Computed values

Compound & Space group & Theory & Remark & d15 [pC/N] & d24 [pC/N] & d31 [pC/N] & d32 [pC/N] & d33 [pC/N] \\
\hline
Mg3CrN4 & Pmn21 & r2SCAN & signs depend on the cell's orientation & 3.1 & 5.4 & 6.4 & 4.7 & -13.1 \\